Crystal & Functional & Result \\
\hline
tetragonal NbAs(001)/hexagonal Ru(0001) stack, lattice match 2 & r2SCAN+rVV10 & minimum distance across the interface d$_{min}$ 2.55 Å \\
δ-NbN(100)/orthorhombic GaO$_2$H(100) stack & r2SCAN+rVV10 & minimum distance across the interface d$_{min}$ 1.89 Å; interface dipole barrier -1.66 eV \\
orthorhombic ZrPtGe(001)/cubic SrZrO$_3$(100) stack & r2SCAN+rVV10 & minimum distance across the interface d$_{min}$ 2.01 Å; interface dipole barrier 1.47 eV \\
hexagonal Zr(0001)/ε-GaSe(0001) stack & r2SCAN+rVV10 & minimum distance across the interface d$_{min}$ 2.58 Å; interface dipole barrier -0.594 eV \\
pyrochlore La$_2$Sn$_2$O$_7$(100)/cubic GaP(100) stack & r2SCAN+rVV10 & minimum distance across the interface d$_{min}$ 1.90 Å \\
AlB2-type YSi$_2$(10$\bar{1}$0)/orthorhombic CaCl$_2$(010) stack, lattice match 2 & r2SCAN+rVV10 & minimum distance across the interface d$_{min}$ 2.82 Å; interface dipole barrier -0.274 eV \\
MoSi2-type TaNi$_2$(001)/monoclinic Sc$_2$Si$_2$O$_7$(010) stack & r2SCAN+rVV10 & minimum distance across the interface d$_{min}$ 1.93 Å; interface dipole barrier 1.95 eV \\
MoSi2-type TaNi$_2$(001)/SnSe(010) [Cmcm] stack & r2SCAN+rVV10 & minimum distance across the interface d$_{min}$ 2.57 Å; interface dipole barrier 1.09 eV \\
Fm-3m Au(111) on R-3m RbLaSe2(10-14), fit 2 & r2SCAN+rVV10 & minimum distance across the interface d$_{min}$ 2.67 Å; interface dipole barrier 1.70 eV \\
Im-3m K(110) on F-43m BAs(110) & r2SCAN+rVV10 & minimum distance across the interface d$_{min}$ 3.05 Å; interface dipole barrier -2.18 eV \\
C2/m Ni3Sn4(100) on Pnma YF3(010) & r2SCAN+rVV10 & minimum distance across the interface d$_{min}$ 1.98 Å \\
P63/mmc Mg(0001) on P6322 SrTa4O11(10-12) & r2SCAN+rVV10 & minimum distance across the interface d$_{min}$ 1.97 Å; interface dipole barrier -0.21 eV \\